AgPtMn2 (F222) was studied in vdW-DF, where its DOS near EF (about ±0.4 eV) equals 0.641 states/eV per atom, its spin polarization P close to the Fermi level equals -46.02 % and its highest spin magnetic moment among all atomic sites equals 3.867 μB.
Within rev-vdW-DF2, ordered NbSe0.75S1.25 (P3m1) is found to have a DOS near EF (about ±0.4 eV) of 0.553 states/eV per atom.
Within DFT (r2SCAN), Sn at the Ge position (8-fold site) in Zn4CaGe3 (P4/mmm) (1 in 12) is found to have a DOS near EF (about ±0.4 eV) of 0.172 states/eV per atom.
CuLa4O7 (C2/m) (+1.6% uniaxial strain along [100], other dimensions held) was studied in DFT (r2SCAN), where its DOS near EF (about ±0.4 eV) equals 0.064 states/eV per atom, its strain energy per atom equals 2.266 meV/atom and its uniaxial stress (+ tensile, − compressive) equals 3.289 GPa.
Within TM, Se substituting for S (site 3 of 3) in Ag2GaS3 (Cc) (1 in 24) is found to have a DOS near EF (about ±0.4 eV) of 0.527 states/eV per atom.
Within DFT (r2SCAN), RhMoTi2 (P4/mmm) (P4/mmm order with 33% unlike pairs) is found to have a DOS near EF (about ±0.4 eV) of 0.750 states/eV per atom and a relative energy E_rel (reference: Fm-3m ordering) of 3.872 meV/atom.
VHf2 (P4/nmm) was studied in rVV10, where its DOS near EF (about ±0.4 eV) equals 1.293 states/eV per atom.
Within DFT (PBEsol), Y6AsP4Bi (C2/m) (+1.6% uniaxial strain along [001], other dimensions held) is found to have a DOS near EF (about ±0.4 eV) of 0.164 states/eV per atom, a strain energy per atom of 2.645 meV/atom and a uniaxial stress (+ tensile, − compressive) of 2.278 GPa.
MoW3GeSi7 (P4mm) was studied in hybrid DFT (HSE06), where its DOS near EF (about ±0.4 eV) equals 0.064 states/eV per atom.
Within DFT (PBEsol), Sr at the La position in In6YLa (P4/mmm) (1 in 4) is found to have a DOS near EF (about ±0.4 eV) of 0.461 states/eV per atom.
Within r2SCAN+D3(BJ), HfWS2Te2 (P-3m1) (-0.5% biaxial strain in the (0001) plane) is found to have a DOS near EF (about ±0.4 eV) of 0.440 states/eV per atom, a strain energy per atom of 0.812 meV/atom and a mean in-plane stress σ∥ (positive = tensile) of -1.041 GPa.
CrNi14Ga (P4/mmm) was studied in DFT (r2SCAN), where its DOS near EF (about ±0.4 eV) equals 1.110 states/eV per atom, its spin polarization P close to the Fermi level equals -44.14 % and its highest spin magnetic moment among all atomic sites equals 2.716 μB.